{"formula": "CsNp2S5", "sg": "Immm, orthorhombic", "xc": "r2SCAN+rVV10", "magnetic moment [μB/atom]": 0.6}
{"formula": "SiSe2(110)/orthorhombic CsPbBr3(010) heterojunction", "xc": "r2SCAN+rVV10 with HSE06 band edges", "valence band discontinuity ΔEv (positive if higher in the film) [eV]": -0.682}
{"formula": "AlAs", "case": "substitutional carbon on the arsenic site neighboring substitutional silicon on the aluminum site (C_As–Si_Al)", "xc": "HSE06 hybrid DFT", "remark": "shallow levels aren't counted", "stable charge state for all Fermi levels in the gap [e]": 0}
{"formula": "F8LiSrW", "sg": "I-4, tetragonal", "xc": "r2SCAN+U", "formation energy relative to the convex hull [meV atom⁻¹]": 11, "crystallographic density Dx [g/cc]": 4.94}
{"formula": "cubic CaO3Si perovskite", "xc": "r2SCAN meta-GGA", "ratio of bulk modulus to shear modulus": 1.43, "longitudinal wave speed cL [km s⁻¹]": 10.6, "shear sound velocity [km s⁻¹]": 6.35, "average speed of sound [km s⁻¹]": 7.02, "TD [K]": 1002, "amorphous limit of the lattice thermal conductivity [W/(m·K)]": 3.0, "measured": "CaO3Si (wollastonite, P-1): longitudinal speed of sound 7.48 km/s, transverse speed of sound 4.26 km/s, Debye temperature 594 K (from elastic constants)"}
{"formula": "C5H6OS2", "sg": "Pna21, orthorhombic", "xc": "r2SCAN+rVV10", "density of states effective mass for electrons [m₀]": 5.9, "Nc at 300 K [cm⁻³]": 3.6e+20, "gap to the next-higher conduction band [eV]": 0.00, "effective hole mass [m₀]": 15, "valence-band density-of-states effective mass [m₀]": 12, "valence band effective density of states Nv at 300 K [cm⁻³]": 1e+21}
{"formula": "Ca4Ta2O9", "sg": "P21/c", "case": "La on Ca's site, site 4e at 0.29 0.5 0.77", "xc": "r2SCAN with HSE06 band edges", "remark": "further charges may be stable", "donor level (0/+) above Ev [eV]": 4.90, "donor level (0/+) below Ec [eV]": 0.68}
{"formula": "Sc4Mg3Co", "sg": "P4/mmm", "xc": "r2SCAN meta-GGA", "magnetic moment [μB/atom]": 0.1}
{"formula": "film of TaB2(10-11) on AlInAs2(100) [zincblende (110)]", "xc": "r2SCAN+rVV10", "d_min (film–substrate) [angstrom]": 2.21, "interface dipole potential step ΔV [eV]": -0.241}
{"formula": "BaLu2Se6Sr", "sg": "Cm, monoclinic", "case": "constrained to the BaSrSc2Se6 lattice", "xc": "DFT (PBEsol)", "static k value": 16}
{"formula": "InLaPt2", "sg": "R-3m, rhombohedral", "xc": "r2SCAN meta-GGA", "interband ε2 at 3 eV": 12, "interband ε2 at 5 eV": 7.2}
{"formula": "SrEuNbVO6", "sg": "P1", "xc": "HSE06 hybrid DFT", "size of the largest magnetic moment inside any europium atomic sphere [μ_B]": 6.75, "size of the largest magnetic moment inside any vanadium atomic sphere [μ_B]": 1.49}
{"formula": "In2IrO6(001)", "sg": "P42/mnm, tetragonal", "case": "9.8 Å thick film", "xc": "HSE06 hybrid DFT", "maximum site-projected spin moment [μ_B]": 1.374}
{"formula": "AlF4Tl", "sg": "C2/c, monoclinic", "xc": "r2SCAN meta-GGA", "remark": "without LO-TO splitting", "highest phonon wavenumber at q = 0 (without LO–TO splitting) [1/cm]": 660}
{"formula": "CaO4Sc2", "sg": "Cmcm, orthorhombic", "case": "substitutional nitrogen on the oxygen site (N_O), 4a (0, 0, 0), allowed μi giving the lowest defect ΔHf", "xc": "r2SCAN with HSE06 band edges", "remark": "further charges may be stable", "energy of formation for net charge 0 with the electron chemical potential at the VBM [eV]": 2.01, "energy of formation for net charge -1 with the electron chemical potential at the VBM [eV]": 3.82}
{"formula": "melt-quenched amorphous Ge38Se33Ga29", "xc": "r2SCAN+rVV10", "remark": "a learned potential made the glass", "electronic dielectric constant εel": 13.9, "εs": 19.5}
{"formula": "Li4CuNi3O8", "sg": "C2/m", "xc": "r2SCAN+U", "Cu–O nearest-neighbor distance [angstrom]": 1.85, "Ni–O nearest-neighbor distance [angstrom]": 1.88, "Li–O nearest-neighbor distance [angstrom]": 1.99}
{"formula": "FeMn3Si4", "sg": "R3, rhombohedral", "xc": "r2SCAN+DMFT at 600 K with a fixed double counting, paramagnetic, with an assumed rate for phonons", "DMFT resistivity at 600 K [uOhm cm]": 186}
{"formula": "Bi2GeIn4S", "sg": "I-42m, tetragonal", "case": "constrained to the In4GeSb2S lattice", "xc": "PET-MAD-S 1.6 (machine-learned potential)", "lowest ω_opt(Γ) (< 0 if imaginary) [1/cm]": 32.68}
{"formula": "NbO4Tb", "sg": "I41/amd, tetragonal", "xc": "r2SCAN, quasi-harmonic to first order", "mean linear thermal expansion coefficient at 300 K from r2SCAN [ppm/K]": 3.2, "average linear thermal expansion coefficient from 300 to 1000 K calculated with r2SCAN [ppm/K]": 4.1, "average Grüneisen parameter at 300 K (r2SCAN)": 0.60, "r2SCAN thermal pressure coefficient at 300 K [MPa/K]": 1.32, "αa (300 K, r2SCAN) [ppm/K]": -0.9, "axial thermal expansivity along b at T = 300 K from r²SCAN [ppm/K]": -0.9}
{"formula": "NbMoAl6", "sg": "P4/mmm", "xc": "r2SCAN meta-GGA", "ρλ along the worst axis [×10⁻¹⁶ Ω m²]": 92.0}
{"formula": "K2O6Si2Zn", "sg": "C2221, orthorhombic", "xc": "r2SCAN meta-GGA", "formation energy relative to the convex hull [meV atom⁻¹]": 0.0, "cohesive energy [eV atom⁻¹]": 5.26, "crystallographic density Dx [g/cc]": 3.13}
{"formula": "SrZrO3", "sg": "Imma", "case": "electrons", "xc": "HSE06 with spin–orbit coupling", "thermopower at 600 K for a doping level of 1e+18 cm⁻³ [μV K⁻¹]": -566, "thermopower at 600 K for a doping level of 1e+19 cm⁻³ [μV K⁻¹]": -369, "thermopower at 600 K for a doping level of 1e+20 cm⁻³ [μV K⁻¹]": -187, "thermopower at 600 K for a doping level of 1e+21 cm⁻³ [μV K⁻¹]": -92}
{"formula": "C2H8NNaO6P2", "sg": "P-1, triclinic", "case": "p-type conduction", "xc": "HSE06 with spin–orbit coupling", "largest ratio of power factor to scattering time at 300 K [×10¹⁰ W/(m K² s)]": 7.8, "largest ratio of power factor to scattering time at 600 K [×10¹⁰ W/(m K² s)]": 12}